First-principles data

At the DFT-r2SCAN level, hexagonal YGaO3 (space group P6_3cm, #185) shows an electric field gradient Vzz at Ga of -12.2 ×10²¹ V/m², an EFG asymmetry parameter η at the Ga site of 0.04, a magnitude of the Ga quadrupole coupling constant of 50.6 MHz and a frequency of the uppermost Ga NQR line of 25.3 MHz. According to DFT-r2SCAN, K3Mg2H7 (space group I4/mmm, #139) has an electric field gradient Vzz at Mg of -0.32 ×10²¹ V/m², an EFG asymmetry parameter η at the Mg site of 0.00, a magnitude of the Mg quadrupole coupling constant of 1.52 MHz and a frequency of the uppermost Mg NQR line of 0.455 MHz. At the r2SCAN+U level, Ti2O3F (space group Pnnm, #58) shows an electric field gradient Vzz at Ti of 1.42 ×10²¹ V/m², an EFG asymmetry parameter η at the Ti site of 0.54, a magnitude of the Ti quadrupole coupling constant of 8.48 MHz, a frequency of the uppermost Ti NQR line of 1.76 MHz, an electric field gradient Vzz at F of 9.03 ×10²¹ V/m² and an EFG asymmetry parameter η at the F site of 0.04. According to DFT-r2SCAN, Ti3Fe8Al (space group R3m, #160) has an electric field gradient Vzz at Al of 0.09 ×10²¹ V/m², an EFG asymmetry parameter η at the Al site of 0.00, a magnitude of the Al quadrupole coupling constant of 0.303 MHz and a frequency of the uppermost Al NQR line of 0.091 MHz. According to DFT-r2SCAN, RhTiRuSe4 (space group Cm) has an electric field gradient Vzz at Ru of 4.96 ×10²¹ V/m², an EFG asymmetry parameter η at the Ru site of 0.41, a magnitude of the Ru quadrupole coupling constant of 55.2 MHz and a frequency of the uppermost Ru NQR line of 16.1 MHz. At the r2SCAN+U+rVV10 level, Tl2MnI2Br4 (space group C2/m, #12) shows an electric field gradient Vzz at Tl of 3.88 ×10²¹ V/m², an EFG asymmetry parameter η at the Tl site of 0.51, an electric field gradient Vzz at Mn of 3.06 ×10²¹ V/m², an EFG asymmetry parameter η at the Mn site of 0.05, a magnitude of the Mn quadrupole coupling constant of 24.4 MHz and a frequency of the uppermost Mn NQR line of 7.32 MHz. At the r2SCAN+rVV10 level, C2H6O2S (space group Cmcm) shows an electric field gradient Vzz at C of 2.16 ×10²¹ V/m², an EFG asymmetry parameter η at the C site of 0.11, an electric field gradient Vzz at O of 12.4 ×10²¹ V/m², an EFG asymmetry parameter η at the O site of 0.09, a magnitude of the O quadrupole coupling constant of 7.70 MHz and a frequency of the uppermost O NQR line of 2.31 MHz. According to DFT-r2SCAN, LaMg14Al (space group Amm2, #38) has an electric field gradient Vzz at La of -8.35 ×10²¹ V/m², an EFG asymmetry parameter η at the La site of 0.98, a magnitude of the La quadrupole coupling constant of 41.6 MHz, a frequency of the uppermost La NQR line of 7.98 MHz, an electric field gradient Vzz at Al of -2.79 ×10²¹ V/m² and an EFG asymmetry parameter η at the Al site of 0.05. According to DFT-r2SCAN, Sc3SbPO (space group P2_1/m, #11) has an electric field gradient Vzz at O of 0.53 ×10²¹ V/m², an EFG asymmetry parameter η at the O site of 0.75, a magnitude of the O quadrupole coupling constant of 0.325 MHz and a frequency of the uppermost O NQR line of 0.090 MHz. According to DFT-r2SCAN, Ta4Nb5W2 (space group P-1) has an electric field gradient Vzz at W of -4.87 ×10²¹ V/m² and an EFG asymmetry parameter η at the W site of 0.84. According to DFT-r2SCAN, LaPdGa2Al (space group I-4m2, #119) has an electric field gradient Vzz at La of 3.46 ×10²¹ V/m², an EFG asymmetry parameter η at the La site of 0.00, a magnitude of the La quadrupole coupling constant of 17.2 MHz, a frequency of the uppermost La NQR line of 3.69 MHz, an electric field gradient Vzz at Pd of -2.44 ×10²¹ V/m² and an EFG asymmetry parameter η at the Pd site of 0.00. At the DFT-r2SCAN level, Zr6SiAs2 (space group P-62m, #189) shows an electric field gradient Vzz at Si of -2.58 ×10²¹ V/m², an EFG asymmetry parameter η at the Si site of 0.00, an electric field gradient Vzz at As of 2.52 ×10²¹ V/m², an EFG asymmetry parameter η at the As site of 0.00, a magnitude of the As quadrupole coupling constant of 18.9 MHz and a frequency of the uppermost As NQR line of 9.46 MHz. According to DFT-r2SCAN, MnNiRuZn (space group P4mm, #99) has an electric field gradient Vzz at Mn of 0.94 ×10²¹ V/m², an EFG asymmetry parameter η at the Mn site of 0.00, a magnitude of the Mn quadrupole coupling constant of 7.53 MHz, a frequency of the uppermost Mn NQR line of 2.26 MHz, an electric field gradient Vzz at Ni of -4.09 ×10²¹ V/m² and an EFG asymmetry parameter η at the Ni site of 0.00. According to DFT-r2SCAN, La2Co (space group R-3m, #166) has an electric field gradient Vzz at La of 6.78 ×10²¹ V/m², an EFG asymmetry parameter η at the La site of 0.00, a magnitude of the La quadrupole coupling constant of 33.8 MHz, a frequency of the uppermost La NQR line of 7.24 MHz, an electric field gradient Vzz at Co of -1.13 ×10²¹ V/m² and an EFG asymmetry parameter η at the Co site of 0.00. According to r2SCAN+rVV10, BaB2Se4 (space group Cccm, #66) has an electric field gradient Vzz at Ba of 7.26 ×10²¹ V/m², an EFG asymmetry parameter η at the Ba site of 0.03, a magnitude of the Ba quadrupole coupling constant of 41.5 MHz, a frequency of the uppermost Ba NQR line of 20.7 MHz, an electric field gradient Vzz at B of -0.113 ×10²¹ V/m² and an EFG asymmetry parameter η at the B site of 0.20. At the DFT-r2SCAN level, TiIr2 (space group Cmmm, #65) shows an electric field gradient Vzz at Ti of -0.62 ×10²¹ V/m², an EFG asymmetry parameter η at the Ti site of 0.77, a magnitude of the Ti quadrupole coupling constant of 3.68 MHz and a frequency of the uppermost Ti NQR line of 0.738 MHz. According to DFT-r2SCAN, MoNiP (space group P-62m, #189) has an electric field gradient Vzz at Mo of -6.62 ×10²¹ V/m², an EFG asymmetry parameter η at the Mo site of 0.71, a magnitude of the Mo quadrupole coupling constant of 3.52 MHz, a frequency of the uppermost Mo NQR line of 0.977 MHz, an electric field gradient Vzz at Ni of 0.63 ×10²¹ V/m² and an EFG asymmetry parameter η at the Ni site of 0.72. At the DFT-r2SCAN level, Hf4CuC2 (space group Cmcm, #63) shows an electric field gradient Vzz at Cu of -4.41 ×10²¹ V/m², an EFG asymmetry parameter η at the Cu site of 0.28, a magnitude of the Cu quadrupole coupling constant of 23.4 MHz, a frequency of the uppermost Cu NQR line of 11.9 MHz, an electric field gradient Vzz at C of -0.30 ×10²¹ V/m² and an EFG asymmetry parameter η at the C site of 0.54. According to r2SCAN+U, Na2Fe(AsO4)(CO3) (space group P2_1/m, #11) has an electric field gradient Vzz at Na of 1.15 ×10²¹ V/m², an EFG asymmetry parameter η at the Na site of 0.91, a magnitude of the Na quadrupole coupling constant of 2.90 MHz, a frequency of the uppermost Na NQR line of 1.64 MHz, an electric field gradient Vzz at Fe of -1.08 ×10²¹ V/m² and an EFG asymmetry parameter η at the Fe site of 0.40. According to r2SCAN+rVV10, Tl2OsBr4Cl2 (space group C2/m, #12) has an electric field gradient Vzz at Cl of 15.0 ×10²¹ V/m², an EFG asymmetry parameter η at the Cl site of 0.01, a magnitude of the Cl quadrupole coupling constant of 29.7 MHz and a frequency of the uppermost Cl NQR line of 14.8 MHz. At the DFT-r2SCAN level, CaIrInGa (space group Cmc21) shows an electric field gradient Vzz at Ca of -3.34 ×10²¹ V/m², an EFG asymmetry parameter η at the Ca site of 0.93, a magnitude of the Ca quadrupole coupling constant of 3.29 MHz, a frequency of the uppermost Ca NQR line of 0.641 MHz, an electric field gradient Vzz at In of 9.88 ×10²¹ V/m² and an EFG asymmetry parameter η at the In site of 0.11. According to DFT-r2SCAN, Pb2HgF6 (space group Immm, #71) has an electric field gradient Vzz at Pb of -0.86 ×10²¹ V/m². According to DFT-r2SCAN, Ra2HIO6 (space group Cm, #8) has an electric field gradient Vzz at Ra of 13.8 ×10²¹ V/m², an EFG asymmetry parameter η at the Ra site of 0.35, an electric field gradient Vzz at H of 4.08 ×10²¹ V/m², an EFG asymmetry parameter η at the H site of 0.03, a magnitude of the H quadrupole coupling constant of 0.282 MHz and a frequency of the uppermost H NQR line of 0.214 MHz. At the DFT-r2SCAN level, BaAg2Al4 (space group Cmmm, #65) shows an electric field gradient Vzz at Ba of -1.99 ×10²¹ V/m², an EFG asymmetry parameter η at the Ba site of 0.75, a magnitude of the Ba quadrupole coupling constant of 11.4 MHz and a frequency of the uppermost Ba NQR line of 6.19 MHz. According to r2SCAN+rVV10, Mg2SnI6 (space group C2/m) has an electric field gradient Vzz at Mg of -0.115 ×10²¹ V/m², an EFG asymmetry parameter η at the Mg site of 0.82, a magnitude of the Mg quadrupole coupling constant of 0.552 MHz, a frequency of the uppermost Mg NQR line of 0.150 MHz, an electric field gradient Vzz at Sn of 1.10 ×10²¹ V/m² and an EFG asymmetry parameter η at the Sn site of 0.46. According to DFT-r2SCAN, Na3Mn2TaSe6 (space group C2/m, #12) has an electric field gradient Vzz at Mn of 0.146 ×10²¹ V/m², an EFG asymmetry parameter η at the Mn site of 0.07, a magnitude of the Mn quadrupole coupling constant of 1.17 MHz, a frequency of the uppermost Mn NQR line of 0.350 MHz, an electric field gradient Vzz at Ta of -1.33 ×10²¹ V/m² and an EFG asymmetry parameter η at the Ta site of 0.36. According to r2SCAN+rVV10, Ge4SiSe6 (space group Cc, #9) has an electric field gradient Vzz at Si of -1.73 ×10²¹ V/m² and an EFG asymmetry parameter η at the Si site of 0.27. According to DFT-r2SCAN, Zr3Mn2Fe (space group P4/mmm) has an electric field gradient Vzz at Mn of 0.04 ×10²¹ V/m². At the DFT-r2SCAN level, Ni7AlSb2P2 (space group I4/mmm, #139) shows an electric field gradient Vzz at Al of -0.22 ×10²¹ V/m², an EFG asymmetry parameter η at the Al site of 0.00, a magnitude of the Al quadrupole coupling constant of 0.791 MHz, a frequency of the uppermost Al NQR line of 0.237 MHz, an electric field gradient Vzz at Sb of 5.03 ×10²¹ V/m² and an EFG asymmetry parameter η at the Sb site of 0.00. At the DFT-r2SCAN level, Hf2Zr2Co2In5 (space group P2/m, #10) shows an electric field gradient Vzz at Hf of -13.4 ×10²¹ V/m², an EFG asymmetry parameter η at the Hf site of 0.73, a magnitude of the Hf quadrupole coupling constant of 1095 MHz, a frequency of the uppermost Hf NQR line of 221 MHz, an electric field gradient Vzz at Zr of -6.01 ×10²¹ V/m² and an EFG asymmetry parameter η at the Zr site of 1. According to DFT-r2SCAN, Mg3NiAl3Si2 (space group P-62m, #189) has an electric field gradient Vzz at Mg of -0.59 ×10²¹ V/m², an EFG asymmetry parameter η at the Mg site of 0.12, a magnitude of the Mg quadrupole coupling constant of 2.86 MHz, a frequency of the uppermost Mg NQR line of 0.854 MHz, an electric field gradient Vzz at Ni of 3.88 ×10²¹ V/m² and an EFG asymmetry parameter η at the Ni site of 0.00. At the DFT-r2SCAN level, ZnSeO4 (space group Pmn2_1, #31) shows an electric field gradient Vzz at Zn of -3.43 ×10²¹ V/m², an EFG asymmetry parameter η at the Zn site of 0.41, a magnitude of the Zn quadrupole coupling constant of 10.1 MHz, a frequency of the uppermost Zn NQR line of 2.94 MHz, an electric field gradient Vzz at Se of -5.11 ×10²¹ V/m² and an EFG asymmetry parameter η at the Se site of 0.11.